formula & symmetry & case & functional & remark & result & measured \\
\hline
Sr2Pt3GaSi4 & P-4m2 & - & r2SCAN & - & g(EF) 0.34 per eV per atom & - \\
orthorhombic perovskite SrZrO3 & Pnma & Nb replacing Zr (NbZr) & r2SCAN with HSE06 band edges & further charges may be stable & number of unpaired electrons (q = +1) 0.00; number of unpaired electrons (q = 0) 1; number of unpaired electrons (q = -1) 2; number of unpaired electrons (q = -2) 3 & - \\
SnZnSeTe & P63mc & sheet, 2 layers & r2SCAN & doubtful & surface electron affinity χ 5.58 eV & - \\
SrPdGe2 & Cmcm & - & r2SCAN & - & plasma energy 4.86 eV; rms band velocity at the Fermi level 6.69 ×10⁵ m/s; interconnect figure of merit ρλ 14.5 ×10⁻¹⁶ Ω m²; lowest Drude plasma frequency 3.14 eV; largest intraband plasma frequency 5.92 eV; product of resistivity and electron mean free path along the most favourable axis 9.73 ×10⁻¹⁶ Ω m² & - \\
CdMgSTe & I-4m2 & - & PET-OMAD-S (machine-learned potential) & - & atomic volume 22.7 Å3/atom & - \\
RhF3(10-14) on SrF2(110) & - & - & r2SCAN+rVV10 & - & ideal work of separation (W_sep) 1.66 J/m²; shortest nearest-neighbour distance across the interface 1.96 angstrom; potential step due to the interface dipole 2.29 eV & - \\
Fe2MnSn & I4mm & - & r2SCAN & - & g(EF) 0.53 per eV per atom & - \\
MgTi2O5 & C2/c & at a temperature of 600 K & r2SCAN & - & third-order anharmonic force in classically sampled thermal configurations as a percent of the harmonic force 21; percent of heat-carrying phonon scattering due to four-phonon processes 11; percentage of κ_lat carried by phonon coherences 29 & - \\
CaC2O2N2 & R3c & n-type conduction & r2SCAN + SOC & - & Seebeck coefficient at 300 K and a carrier concentration of 1e+18 cm⁻³ -740 μV/K; Seebeck coefficient at 300 K and a carrier concentration of 1e+19 cm⁻³ -542 μV/K; Seebeck coefficient at 300 K and a carrier concentration of 1e+20 cm⁻³ -343 μV/K; Seebeck coefficient at 300 K and a carrier concentration of 1e+21 cm⁻³ -141 μV/K & - \\
V5Ir & Cmmm & - & PET-MAD-S 1.6 (machine-learned potential) & - & incompressibility 185 GPa & - \\
rock salt HfC & Fm-3m & ε_[110] = +0.5%, uniaxial & HSE06 & - & atomic volume 12.5 Å3/atom & - \\
Ni5InSe8 & F-43m & - & r2SCAN & - & mean net atomic charge of Ni from Bader analysis 0.60 e; mean net atomic charge of In from Bader analysis 1.08 e; mean net atomic charge of Se from Bader analysis -0.51 e & - \\
boralsilite (Al16Si2B6O37) & - & - & r2SCAN & - & elastic constant C46 8.6 GPa & - \\
Sc12ZnAl3 & P4/mmm & - & r2SCAN & - & spontaneous magnetization 0.21 T; P(EF) 65 % & - \\
Ta2Co/diamond(111) Schottky junction & - & - & r2SCAN & - & interface energy E_int 2.19 J/m² & - \\
anti-ReO3 Cu3N & - & - & r2SCAN & - & Cu RMS displacement per axis at 298 K 0.106 angstrom; N RMS displacement per axis at 298 K 0.080 angstrom & - \\
LuAgSn & P-62m & - & r2SCAN & - & unscreened plasma frequency 1.9 eV; root mean square electron velocity on the Fermi surface 0.49 ×10⁶ m/s; ħω_ln 9.7 meV; λ-weighted rms phonon frequency √⟨ω²⟩ 12 meV; λ⟨(ħω)²⟩ 18 meV²; median phonon energy weighted by α²F(ω)/ω 10 meV & - \\
2H-CuAlO2 & - & (11-20) plane strained biaxially by -2% & GLLB-SC & - & theoretical band gap 3.63 eV & - \\
Ca2V2O7(O2) & C2/c & (001) slab, O termination above O, from the bulk band edges & r2SCAN & - & surface electron affinity χ 5.04 eV & - \\
Y6SbP4 & Cmcm & - & r2SCAN & - & elastic constant C44 40.1 GPa; elastic constant C55 48.4 GPa; elastic constant C66 67.9 GPa & - \\
zircon-type ScPO4 & I4_1/amd & interstitial H (H_i) & r2SCAN, against HSE06's band edges & - & EC − ED 1.89 eV; deepest defect level measured from the nearest band edge 1.89 eV; acceptor transition level relative to the valence band maximum 4.81 eV; formation energy of interstitial H⁺ with the Fermi level at the valence band maximum (H2 gas reference) -1.70 eV & - \\
BaFe2O4 & Cmc2_1 & - & HSE06 & - & theoretical smallest direct gap 4.69 eV; D_calc 4.76 g/cm3; E_compound − E_competing phases -46 meV per atom & density = 4.806 g/cm³ (orthorhombic, X-ray density, XRD Rietveld refinement) \\
Zr3GeO8 & I-42m & - & r2SCAN+rVV10 & - & D_calc 6.01 g/cm3; E_compound − E_competing phases 0 meV per atom; energy of cohesion 7.07 eV per atom & - \\
B2O3-I & - & at a temperature of 600 K & r2SCAN & - & median phonon mean free path for heat conduction 3.3 nm; v_median of heat-carrying phonons 3.6 km s⁻¹; τ_median of heat-conducting phonons 1.1 ps & - \\